We ran PBE+D3(BJ) on Bi3SbS3Te3 (Cm, monoclinic) and found that its unit cell volume (20 atoms) is 586.2 Å³ and its volume per atom is 29.31 Å³.
When Zr4CN3 (Amm2, orthorhombic) is calculated with AM05, the unit cell volume (Z = 2) is 198.3 Å³.
When Nb2Se3 (P2_1/m, monoclinic) is calculated with r²SCAN+rVV10, the unit cell volume (10 atoms) is 219.8 Å³.
When Nb6WPd (I4/mmm, tetragonal) is calculated with SevenNet-0 (machine-learned potential), the unit cell volume (16 atoms) is 281.9 Å³.